Calculated properties

r2SCAN+rVV10 with HSE06 band edges run on Rb2TbScTe4 in P2/m, Ce on Tb's site finished: ZPL (e⁻ capture at q = +1) = 1.46 eV, relaxation energy for electron capture in charge state +1 = 0.34 eV, mean energy of the phonons coupled to electron capture by a center of charge +1 = 17 meV, S (Huang–Rhys, lower bound) for e⁻ capture at q = +1 = 20.3, configuration-coordinate crossing-point barrier for electron capture by the +1 charge state = 0.92 eV, free-to-bound emission peak (radiative electron capture, initial q = +1) = 1.12 eV